First-principles data

Q: What does r²SCAN and r²SCAN+rVV10 give for MgCd4S5 in R3m?
A: The highest polar LO phonon frequency is 394 cm^-1.

Task: estimate the r²SCAN result for non-crystalline S-Ge-In (30 at.% Ge and 12 at.% In, balance S) (remark: a learned potential made the glass).
Answer: low-frequency dielectric constant 13.9

Q: What does r²SCAN give for MgNb2Ir2 in P4/mbm?
A: The average interband ε₂ between 800 and 2500 nm is 37.

Task: estimate the r²SCAN+rVV10 with HSE06 band edges result for Se on S's site in AuPS4 in P-1 (site 2i at 0.33 0.97 0.83, in the growth that favours it most).
Answer: defect formation enthalpy with the Fermi energy at midgap 0.05 eV

Task: estimate the r²SCAN result for ScTiRh in P4/nmm.
Answer: magnetization 0.15 T and electron spin polarisation at εF 26 %

Task: estimate the r²SCAN+SOC result for SrAg2SnSe4 in I222 (remark: The undoped crystal's own electrons and holes change the coefficient by 10 μV/K or more up to 10¹⁸ per cm³ at 300 K, up to 10¹⁹ at 600 K and up to 10¹⁹ at 900 K, and the second set's often at heavier doping and lower temperature too. Those values hang on the gap, and on giving electrons and holes the same relaxation time. r2SCAN usually makes a gap too narrow. HSE06 gives these bands a gap of 0.62 eV).
Answer: intrinsic electrical conductivity in the a direction divided by the relaxation time at 300 K 0.026 ×10¹⁸ per Ω m s, intrinsic electrical conductivity in the a direction divided by the relaxation time at 600 K 0.47 ×10¹⁸ per Ω m s, intrinsic electrical conductivity in the a direction divided by the relaxation time at 900 K 1.6 ×10¹⁸ per Ω m s, b-axis electrical conductivity per relaxation time σ/τ of the undoped material at 300 K 0.021 ×10¹⁸ per Ω m s, b-axis electrical conductivity per relaxation time σ/τ of the undoped material at 600 K 0.37 ×10¹⁸ per Ω m s and b-axis electrical conductivity per relaxation time σ/τ of the undoped material at 900 K 1.3 ×10¹⁸ per Ω m s

Q: What does r²SCAN give for Sr2Mg in P4/mmm?
A: The Bader volume averaged over Sr sites is 37.4 Å^3 and the Bader volume averaged over Mg sites is 55.7 Å^3.

Q: What does r²SCAN give for LaV2Fe9 in R-3m?
A: The G is 64.5 GPa, the E-modulus is 165 GPa, the Poisson's ratio σ is 0.28, the ρ is 7.26 g/cm^3, the bulk modulus B is 125 GPa and the universal anisotropy is 0.31.

Q: What does r²SCAN+rVV10 give for the Pd(001)/SnO2(110) (rutile structure) interface?
A: The vertical distance across the interface is 1.53 Å.

Q: What does r²SCAN+rVV10 give for MgHg2S3 in Imm2 (absolute temperature 300 K)?
A: The 50% thermal conductivity accumulation frequency at 100 nm grain size is 88 cm^-1 and the 90% thermal conductivity accumulation frequency at 100 nm grain size is 167 cm^-1.

Q: What does r²SCAN+U give for a γ-CoV2O6(010) slab in P-1 (O (out of 3 O) termination above 2 O (out of 3 O) and V)?
A: The E_surf is 0.5 J/m2.

Task: estimate the r²SCAN+rVV10 result for C18H8N5S2 in P21/m.
Answer: C_abs/V of a small sphere in water (400–700 nm) 6.6 μm²/μm³ and C_abs/V of a small sphere in water (700–1350 nm) 3.1 μm²/μm³